GaN, Fe migration by the interstitial mechanism, wurtzite, charge +1, unpaired electrons: 3; RPA+ on HSE06's orbitals (remark: In earlier runs, with structures that HSE06 relaxed itself, its barrier was 0.96 eV, so r2SCAN's may not suit this or the later methods; this method missed its lab check); energy barrier for diffusion within the (0 0 1) plane 0.84 eV
SiC, Ti interstitial migration, 3C, +4 charge state; DFT-HSE06 (remark: this method missed its lab check); migration energy for three-dimensional diffusion 3.65 eV
Y2O3, Li migration by the interstitial mechanism, bixbyite, charge +1; RPA+ on HSE06's orbitals (remark: this method missed its lab check); migration energy for three-dimensional diffusion 0.81 eV
BN (F4̄3m, no. 216), Ge interstitial migration, zinc-blende, +2 charge state; DFT-HSE06; migration barrier in all three dimensions 4.96 eV
Si, Li migration by the interstitial mechanism, diamond-cubic, charge +1; RPA+ on HSE06's orbitals; migration energy for three-dimensional diffusion 0.64 eV
ZnO, diffusion of the Na_Zn-V_Zn complex, wurtzite, -3 charge state; RPA+ on HSE06's orbitals (remark: The guest and the vacancy have formal charges of one sign, so they may repel, and be kept together only by the definition; this method missed its lab check); energy barrier for diffusion within the (0 0 1) plane 1.26 eV